Calculated properties

Within r2SCAN with spin–orbit coupling, LaYO<sub>4</sub> [Cm] is found to have a hole-band spin splitting of 4 meV, an α (VB spin splitting) of 0.05 eV Å and a magnitude of the conduction-band spin splitting of 3 meV.
HfLi<sub>2</sub>K<sub>2</sub>Se<sub>4</sub> [C2/m] was studied in r2SCAN with spin–orbit coupling, where its hole-band spin splitting equals 0.00 meV, its α (VB spin splitting) equals 0.00 eV Å, its magnitude of the conduction-band spin splitting equals 0.00 meV and its CB spin-splitting coefficient α equals 0.00 eV Å.
CaSrAs<sub>2</sub>O<sub>7</sub> [P-1] was studied in r2SCAN with spin–orbit coupling, where its hole-band spin splitting equals 0.00 meV, its α (VB spin splitting) equals 0.00 eV Å, its magnitude of the conduction-band spin splitting equals 0.00 meV and its CB spin-splitting coefficient α equals 0.00 eV Å.
PtRb<sub>2</sub>P<sub>2</sub> [Cmcm] was studied in r2SCAN with spin–orbit coupling, where its hole-band spin splitting equals 0.00 meV, its α (VB spin splitting) equals 0.00 eV Å, its magnitude of the conduction-band spin splitting equals 0.00 meV and its CB spin-splitting coefficient α equals 0.00 eV Å.
Bi<sub>2</sub>GeO<sub>5</sub> [Pnma] was studied in r2SCAN with spin–orbit coupling, where its hole-band spin splitting equals 0.00 meV, its α (VB spin splitting) equals 0.00 eV Å, its magnitude of the conduction-band spin splitting equals 0.00 meV and its CB spin-splitting coefficient α equals 0.00 eV Å.
Within r2SCAN with spin–orbit coupling, chalcopyrite ZnSiP<sub>2</sub> [I-42d] is found to have a hole-band spin splitting of 0.00 meV, an α (VB spin splitting) of 0.06 eV Å and a magnitude of the conduction-band spin splitting of 0.00 meV.
Ag<sub>2</sub>Cs<sub>3</sub>I<sub>2</sub>Br<sub>3</sub> [I4/mmm] was studied in r2SCAN with spin–orbit coupling, where its hole-band spin splitting equals 0.00 meV, its α (VB spin splitting) equals 0.00 eV Å, its magnitude of the conduction-band spin splitting equals 0.00 meV and its CB spin-splitting coefficient α equals 0.00 eV Å.
RbCs<sub>2</sub>As<sub>2</sub>Cl<sub>9</sub> [P-3m1] was studied in r2SCAN with spin–orbit coupling, where its hole-band spin splitting equals 0.00 meV, its α (VB spin splitting) equals 0.00 eV Å, its magnitude of the conduction-band spin splitting equals 0.00 meV and its CB spin-splitting coefficient α equals 0.00 eV Å.
Within r2SCAN with spin–orbit coupling, HfCa<sub>2</sub>O<sub>4</sub> [Pbam] is found to have a hole-band spin splitting of 0.00 meV, an α (VB spin splitting) of 0.00 eV Å, a magnitude of the conduction-band spin splitting of 0.00 meV and a CB spin-splitting coefficient α of 0.00 eV Å.
Within r2SCAN with spin–orbit coupling, Ag<sub>3</sub>SiF<sub>7</sub> [Cm] is found to have a hole-band spin splitting of 58 meV, an α (VB spin splitting) of 0.20 eV Å and a magnitude of the conduction-band spin splitting of 0.00 meV.
CdBi<sub>2</sub>GeO<sub>6</sub> [Pbcn] was studied in r2SCAN with spin–orbit coupling, where its hole-band spin splitting equals 0.00 meV, its α (VB spin splitting) equals 0.00 eV Å, its magnitude of the conduction-band spin splitting equals 0.00 meV and its CB spin-splitting coefficient α equals 0.00 eV Å.
Within r2SCAN with spin–orbit coupling, InTlCs<sub>2</sub>Cl<sub>4</sub> [P2/m] is found to have a hole-band spin splitting of 0.00 meV, an α (VB spin splitting) of 0.00 eV Å, a magnitude of the conduction-band spin splitting of 0.00 meV and a CB spin-splitting coefficient α of 0.00 eV Å.
TlHgCl3 [Pnma] was studied in r2SCAN with spin–orbit coupling, where its hole-band spin splitting equals 0.00 meV, its α (VB spin splitting) equals 0.00 eV Å, its magnitude of the conduction-band spin splitting equals 0.00 meV and its CB spin-splitting coefficient α equals 0.00 eV Å.
AuAc<sub>2</sub>P<sub>2</sub>O [C2/m] was studied in r2SCAN with spin–orbit coupling, where its hole-band spin splitting equals 0.00 meV, its α (VB spin splitting) equals 0.00 eV Å, its magnitude of the conduction-band spin splitting equals 0.00 meV and its CB spin-splitting coefficient α equals 0.00 eV Å.
Within r2SCAN with spin–orbit coupling, AuCsCl<sub>4</sub> [C2/c] is found to have a hole-band spin splitting of 0.00 meV, an α (VB spin splitting) of 0.00 eV Å, a magnitude of the conduction-band spin splitting of 0.00 meV and a CB spin-splitting coefficient α of 0.00 eV Å.
Within r2SCAN with spin–orbit coupling, C<sub>20</sub>H<sub>13</sub>ClO<sub>3</sub> [P-1] is found to have a hole-band spin splitting of 0.00 meV, an α (VB spin splitting) of 0.00 eV Å, a magnitude of the conduction-band spin splitting of 0.00 meV and a CB spin-splitting coefficient α of 0.00 eV Å.